{"compound": "F₅NiOV", "space_group": "P1", "method": "r2SCAN+U+rVV10", "density [g/cm³]": 4.00}
{"compound": "N₂Na₂O₅", "space_group": "P1", "method": "r2SCAN", "density [g/cm³]": 2.14, "energy above competing phases [meV/atom]": 52, "cohesive energy [eV/atom]": 3.81}
{"compound": "RbSb", "space_group": "P2₁2₁2₁", "method": "r2SCAN+rVV10", "density [g/cm³]": 4.11, "energy above competing phases [meV/atom]": -41, "cohesive energy [eV/atom]": 2.38, "experiment": "density = 4.08 g/cm³ (X-ray)"}
{"compound": "Cs₂F₄V", "space_group": "I4/mmm", "method": "r2SCAN+U", "density [g/cm³]": 4.85, "energy above competing phases [meV/atom]": -16}
{"compound": "InTh", "space_group": "Pnma", "method": "r2SCAN", "density [g/cm³]": 9.48, "cohesive energy [eV/atom]": 4.56}
{"compound": "BBeSc", "space_group": "P6₃/mmc", "method": "r2SCAN", "density [g/cm³]": 3.09, "energy above competing phases [meV/atom]": 136, "cohesive energy [eV/atom]": 5.07, "states at Fermi level [per eV per atom]": 0.39}
{"compound": "Cl₆Cu₂Ti", "space_group": "P3̄", "method": "r2SCAN", "density [g/cm³]": 3.15, "cohesive energy [eV/atom]": 3.52}
{"compound": "PtGaGe", "space_group": "F-43m", "method": "PBEsol", "density [g/cm³]": 10.62, "states at Fermi level [per eV per atom]": 0.33}